* Cu2TeS3 (space group Cc), (110) surface, ending in Te over S and Cu, from the bulk band edges: HSE surface electron affinity 3.97 eV